Calculated properties

Pd3Nb2 in Immm was studied in WC, where its N(E) within ~0.2 eV of E_F equals 0.724 states/eV per atom.